Within r2SCAN, trigonal Y2Sc3Se5 (P3m1, No. 156) is found to have a unit cell volume (Z = 2) of 438.0 Å³. Within PET-MAD-S 1.6 (machine-learned potential), monoclinic Li3Al2Bi2 (C2/m, No. 12) is found to have a volume of the conventional unit cell of 330.7 Å³, a number of formula units Z of 2 and a volume per atom of 23.62 Å³. Ba3Cu (Cmmm) was studied in HSE06, where its conventional cell volume equals 454.6 Å³, its number of atoms in the cell equals 8 and its volume per atom equals 56.82 Å³. monoclinic Ca2S3O3 (C2, No. 5) was studied in HSE06, where its volume of the conventional unit cell equals 280.2 Å³ and its number of atoms in the cell equals 16.